r2SCAN+rVV10 run on film of Cmcm ScSi(001) on F-43m CdSe(110) (remark: this method failed a lab check: work of separation) finished: work of separation = 1.01 J/m²
DFT (r2SCAN) run on Ca3Pd8Ga [R3m] finished: states at the Fermi level per eV per atom of its element (Ca 3d) = 0.097, states at the Fermi level per eV per atom of its element (Pd 4d) = 0.45, states at the Fermi level per eV per atom of its element (Ga 4s) = 0.032, states at the Fermi level per eV per atom of its element (Ga 4p) = 0.21
r2SCAN with HSE06 band edges run on ReO3 on diamond(111) (remark: this method failed its lab check) finished: electron barrier = 4.08 eV, hole barrier = 1.22 eV
DFT (r2SCAN) run on fluorine interstitial at the NiGe(001)/Ge(001) interface, areal density 1.03 × 10¹⁴ cm⁻² (remark: another sort of site lies lower; the contact is strongly strained; an idealized interface; this method failed its lab check) finished: segregation energy (from the interior of Ge) = -1.62 eV, segregation energy (from the interior of NiGe) = -2.63 eV, partition energy (inside NiGe less inside Ge) = 1.01 eV
r2SCAN with HSE06 band edges run on cobalt sulfarsenide [No. 31], substitutional Cl impurity at the S site (Cl_S) (remark: further charges may be stable) finished: transition level above valence band (+1/0) = 0.80 eV, transition level below conduction band (+1/0) = 0.02 eV
DFT (r2SCAN) run on CuLaF6 [No. 148] finished: electron mass (in the ab plane) = 38 m_e
DFT (r2SCAN) run on Sc5CoRu4 [P4/mmm] finished: interband ε2 (0.5 eV) = 47, interband ε2 (0.75 eV) = 37, interband ε2 (1 eV) = 19, interband ε2 (1.25 eV) = 11, interband ε2 (1.5 eV) = 8.6, interband ε2 (2 eV) = 9.2
r2SCAN+rVV10 run on SmKTe2 [No. 166], at T = 300 K finished: lattice thermal conductivity within one 100 nm grain (a) = 2.9 W/(m K), lattice thermal conductivity within one 100 nm grain (b) = 2.9 W/(m K), lattice thermal conductivity within one 100 nm grain (c) = 1.4 W/(m K)
DFT (PBEsol) run on Hf2WZr2C5 [No. 166] finished: density of states within about 0.4 eV of the Fermi level = 0.225 states/eV per atom
DFT (r2SCAN) run on PtRhNi2 [No. 123] finished: magnetisation = 0.71 T, spin polarisation at Fermi level = -63 %
DFT (r2SCAN) run on Pd3NiGe4 [No. 6] finished: elastic constant (C44) = 63.7 GPa, elastic constant (C55) = 89.2 GPa, elastic constant (C66) = 79.3 GPa, elastic constant (C15) = -1.0 GPa, elastic constant (C25) = -3.4 GPa, elastic constant (C35) = 0.2 GPa
hybrid DFT (HSE06) run on Sc2LiNaTe4 [No. 166] finished: computed least direct gap = 2.10 eV, computed band gap with spin-orbit coupling = 0.97 eV
the study of adsorption in HSE06+D4 (starting from r2SCAN+rVV10's structures) run on MnK6Sb5S12 [No. 5], (001) face, slab: large finished: adsorption energy of H by HSE06+D4 = -0.38 eV
DFT (r2SCAN) run on AuPtNb2 [No. 139] finished: resistivity times mean free path, ρλ (in the basal plane) = 8.121 10⁻¹⁶ Ω m², resistivity times mean free path, ρλ (along c) = 11.32 10⁻¹⁶ Ω m²
DFT (r2SCAN) run on Mo2SmTlO8 [No. 60] finished: field gradient Vzz (Tl) = 5.47 ×10²¹ V/m², field gradient's asymmetry (Tl) = 0.75, field gradient Vzz (Mo) = -8.43 ×10²¹ V/m², field gradient's asymmetry (Mo) = 0.39, quadrupole coupling size (Mo) = 4.49 MHz, highest NQR line (Mo) = 1.31 MHz
DFT (r2SCAN) run on ZnCu2SiSeS3 [No. 8] finished: mean Bader basin volume (Cu) = 13.8 Å³, mean Bader basin volume (Zn) = 13.4 Å³, mean Bader basin volume (Si) = 6.8 Å³, mean Bader basin volume (Se) = 27.8 Å³, mean Bader basin volume (S) = 24.5 Å³
DFT (r2SCAN) run on lanthanum aluminate [No. 194] finished: formation energy = -3.32 eV per atom; vs experimental value: La2Al2O6 (R-3c): formation enthalpy -3588 kJ/mol (298 K)
DFT (r2SCAN) run on ScMnGa2 [Cmcm] finished: field gradient Vzz (Sc) = 0.31 ×10²¹ V/m², field gradient's asymmetry (Sc) = 0.16, quadrupole coupling size (Sc) = 1.64 MHz, highest NQR line (Sc) = 0.350 MHz, field gradient Vzz (Mn) = -2.24 ×10²¹ V/m², field gradient's asymmetry (Mn) = 0.91
r2SCAN with HSE06 band edges run on chalcopyrite BeSiAs2 [No. 122], missing Si atom (v_Si) (remark: further charges may be stable) finished: unpaired electrons (charge +2) = 0.00, unpaired electrons (charge +1) = 1, unpaired electrons (charge 0) = 0.00, unpaired electrons (charge -3) = 1
DFT (r2SCAN) run on C22H18N4O4 [No. 2] finished: r2SCAN gap without the coupling = 1.38 eV
r2SCAN+U run on MnNaRb2F6 [No. 139] finished: electron density of states mass = 5.6 m_e, effective density of conduction states at 300 K = 3.3e+20 per cm³, distance to the conduction bottom of the other spin = 2.11 eV, hole mass = 11 m_e, hole density of states mass = 7.0 m_e, effective density of valence states at 300 K = 4.6e+20 per cm³
DFT (r2SCAN) run on MoW6Ta3 [No. 11] finished: formation energy = -0.10 eV per atom
GW (G₀W₀@r2SCAN) run on Ge2Sb2Se5 [No. 164] finished: computed least direct gap = 0.51 eV, quasiparticle weight at valence top = 0.76, quasiparticle weight at conduction bottom = 0.77, computed band gap with spin-orbit coupling = 0.43 eV, computed least direct gap with spin-orbit coupling = 0.43 eV
MEAM (force field) run on V7Ni [I4/mmm] (remark: without LO-TO splitting) finished: highest zone-center phonon = 301 cm⁻¹